r²SCAN run on Zr4MnCu3 [P4/mmm] finished: main component Vzz of the EFG tensor at Mn = -0.44 ×10²¹ V/m², EFG asymmetry parameter η at the Mn site = 0.00, unsigned quadrupole coupling constant (QCC) of Mn = 3.48 MHz, max. NQR freq. (Mn) = 1.04 MHz
r2SCAN+rVV10 run on La2Y4Sb3N2 [I4/mmm] finished: main component Vzz of the EFG tensor at N = 0.21 ×10²¹ V/m², EFG asymmetry parameter η at the N site = 0.00, unsigned quadrupole coupling constant (QCC) of N = 0.102 MHz, max. NQR freq. (N) = 0.076 MHz
r2SCAN+rVV10 run on C16H15NO8 [P-1] finished: main component Vzz of the EFG tensor at N = -7.04 ×10²¹ V/m², EFG asymmetry parameter η at the N site = 0.43, unsigned quadrupole coupling constant (QCC) of N = 3.48 MHz, max. NQR freq. (N) = 2.98 MHz
r²SCAN run on WNi3Pt4 [I4/mmm] finished: main component Vzz of the EFG tensor at W = -8.39 ×10²¹ V/m², EFG asymmetry parameter η at the W site = 0.00
r²SCAN run on Nb2VSn [P42/mmc] finished: main component Vzz of the EFG tensor at Nb = 5.28 ×10²¹ V/m², EFG asymmetry parameter η at the Nb site = 0.58, unsigned quadrupole coupling constant (QCC) of Nb = 40.9 MHz, max. NQR freq. (Nb) = 6.62 MHz, main component Vzz of the EFG tensor at V = -0.43 ×10²¹ V/m², EFG asymmetry parameter η at the V site = 0.00
r²SCAN run on Ni5GeB [P4/mmm] finished: main component Vzz of the EFG tensor at Ge = -0.14 ×10²¹ V/m², EFG asymmetry parameter η at the Ge site = 0.00, unsigned quadrupole coupling constant (QCC) of Ge = 0.664 MHz, max. NQR freq. (Ge) = 0.111 MHz, main component Vzz of the EFG tensor at B = 0.23 ×10²¹ V/m², EFG asymmetry parameter η at the B site = 0.00
r²SCAN run on Sc2Ir3Al9 [Cmcm] finished: main component Vzz of the EFG tensor at Sc = 0.16 ×10²¹ V/m², EFG asymmetry parameter η at the Sc site = 0.95, unsigned quadrupole coupling constant (QCC) of Sc = 0.829 MHz, max. NQR freq. (Sc) = 0.160 MHz
r²SCAN run on Pd4SnGe3 [Pm] finished: main component Vzz of the EFG tensor at Sn = -9.75 ×10²¹ V/m², EFG asymmetry parameter η at the Sn site = 0.03
r2SCAN+rVV10 run on ZnIn2Te4 [I-42m] finished: main component Vzz of the EFG tensor at Zn = 0.71 ×10²¹ V/m², EFG asymmetry parameter η at the Zn site = 0.00, unsigned quadrupole coupling constant (QCC) of Zn = 2.10 MHz, max. NQR freq. (Zn) = 0.630 MHz, main component Vzz of the EFG tensor at In = -1.45 ×10²¹ V/m², EFG asymmetry parameter η at the In site = 0.00
r²SCAN run on Y4RuSe3 [Cmmm] finished: main component Vzz of the EFG tensor at Ru = 21.2 ×10²¹ V/m², EFG asymmetry parameter η at the Ru site = 0.49, unsigned quadrupole coupling constant (QCC) of Ru = 236 MHz, max. NQR freq. (Ru) = 67.7 MHz
r²SCAN run on Sc3FeSi3 [Pnma] finished: main component Vzz of the EFG tensor at Fe = 2.74 ×10²¹ V/m², EFG asymmetry parameter η at the Fe site = 0.84
r2SCAN+rVV10 run on TlAuSnS3 [P21/m] finished: main component Vzz of the EFG tensor at Tl = -9.94 ×10²¹ V/m², EFG asymmetry parameter η at the Tl site = 0.55, main component Vzz of the EFG tensor at Sn = -7.40 ×10²¹ V/m², EFG asymmetry parameter η at the Sn site = 0.49
r²SCAN run on RbAg2HfF8 [C2/m] finished: main component Vzz of the EFG tensor at Hf = -6.86 ×10²¹ V/m², EFG asymmetry parameter η at the Hf site = 0.45, unsigned quadrupole coupling constant (QCC) of Hf = 559 MHz, max. NQR freq. (Hf) = 117 MHz
r²SCAN run on Sc5Mg2Ag2Zn [P4/mbm] finished: main component Vzz of the EFG tensor at Zn = 0.52 ×10²¹ V/m², EFG asymmetry parameter η at the Zn site = 0.00, unsigned quadrupole coupling constant (QCC) of Zn = 1.53 MHz, max. NQR freq. (Zn) = 0.460 MHz
r²SCAN run on ScHfPt2 [Cmcm] finished: main component Vzz of the EFG tensor at Sc = -1.23 ×10²¹ V/m², EFG asymmetry parameter η at the Sc site = 0.37, unsigned quadrupole coupling constant (QCC) of Sc = 6.57 MHz, max. NQR freq. (Sc) = 1.39 MHz, main component Vzz of the EFG tensor at Hf = 4.23 ×10²¹ V/m²
r²SCAN run on MgMnAl9 [P63/mmc] finished: main component Vzz of the EFG tensor at Mg = -0.28 ×10²¹ V/m², EFG asymmetry parameter η at the Mg site = 0.00, unsigned quadrupole coupling constant (QCC) of Mg = 1.33 MHz, max. NQR freq. (Mg) = 0.399 MHz, main component Vzz of the EFG tensor at Mn = -2.83 ×10²¹ V/m², EFG asymmetry parameter η at the Mn site = 0.00